DFT (LDA) predicts that NaVSi2O6 (C2/c) has a volume of the unit cell (Z = 4) of 410.4 Å³ and a volume per atom of 10.26 Å³.

DFT (r2SCAN) predicts that As1 Ca2 O6 Sc1 (Fm-3m, #225) has a volume of the unit cell (Z = 4) of 457.6 Å³.

DFT (r2SCAN) gives Mo1 Si2 V3 (Fmm2, #42) a volume of the unit cell (24 atoms) of 323.1 Å³.

MACE-MPA-0 (machine-learned potential) gives S5 Sb1 Ta1 (I4mm, #107) a volume of the unit cell of 496.5 Å³ and a number of formula units Z of 2.

PET-OMat-S (machine-learned potential) predicts that Al3 In1 Zn2 Zr2 (Fmmm, #69) has a volume of the unit cell of 571.1 Å³, a number of formula units Z of 4 and a volume per atom of 17.85 Å³.

revTPSS predicts that Co1 Fe1 P1 (Pnma, #62) has a volume of the unit cell (Z = 4) of 125.2 Å³ and a volume per atom of 10.43 Å³.

DFT (r2SCAN) gives Li2RuF6 (P42/mnm) a volume of the unit cell (18 atoms) of 193.3 Å³ and a volume per atom of 10.74 Å³.

DFT (r2SCAN) gives N4 Sr1 W1 Zn2 (I-42m, #121) a volume of the unit cell of 216.8 Å³ and a number of atoms in the cell of 16.

MS2 predicts that CsCl-type TmCd (Pm-3m, #221) has a volume of the unit cell (Z = 1) of 48.30 Å³.

DFT (PBE) gives L10 IrV a volume of the unit cell of 27.73 Å³, a number of formula units Z of 1 and a volume per atom of 13.86 Å³.

HSE06+D3 gives Cl31 Cs1 Re8 Se8 Te8 (P1, #1) a volume of the unit cell (56 atoms) of 1509 Å³.

SevenNet-l3i5 (machine-learned potential) predicts that chalcopyrite CuAlS2 has a volume of the unit cell of 299.5 Å³, a number of atoms in the cell of 16 and a volume per atom of 18.72 Å³.